Calculations on monoclinic Li3Fe3Te2O12 (space group No. 3) with DFT-r2SCAN yield a cell volume of 209.4 Å³ and a number of formula units Z of 1.